Computed values

K2Sr3I8 (space group C2/m) was studied in r2SCAN+rVV10, where its enthalpy of formation equals -1.84 eV/atom. the aluminum tin oxide Al2Sn2O7 (space group C2/c) was studied in hybrid DFT (HSE06), where its magnetization M equals 0.00 μ_B/atom. Within r2SCAN+U, γ-Ti3O5 is found to have a Weiss temperature of 55 K. Within r2SCAN+rVV10, the (51-2) surface plane of silver cadmium gallium telluride AgCdGaTe3 (space group Cm) is found to have a surface energy σ of 0.38 J/m2. Within DFT (r2SCAN), intermetallic ScRhCuAu (space group Pmmm) is found to have an unscreened Drude plasma frequency ħω_p of 3.25 eV, a lowest of the three principal unscreened plasma energies of 3.14 eV, a lowest bulk plasmon energy of 11.71 eV, an αs (opaque sample) of 40 %, a T_vis of a 10 nm film of 12 % and a hyperbolic bandwidth of 0.00 eV. Within r2SCAN+rVV10, Cs2CdNp3S8 (space group Cm) is found to have a cohesive energy per atom of 4.61 eV/atom, a ρ_calc of 4.82 g/cm³ and a formation energy per atom including spin-orbit coupling of -1.606 eV/atom. intermetallic NbPt9Cu2 (space group P4/mmm) was studied in DFT (r2SCAN), where its Vzz(Nb) equals -0.70 ×10²¹ V/m², its EFG asymmetry parameter η at the Nb site equals 0.00, its magnitude of the Nb quadrupole coupling constant equals 5.38 MHz, its highest NQR transition frequency for Nb equals 0.896 MHz, its Vzz(Cu) equals 0.47 ×10²¹ V/m² and its EFG asymmetry parameter η at the Cu site equals 0.00. the calcium iridium silicide CaIrSi3 (space group I4mm) was studied in PBEsol+U+SOC, where its N(E) within ~0.2 eV of EF equals 0.384 states/eV per atom.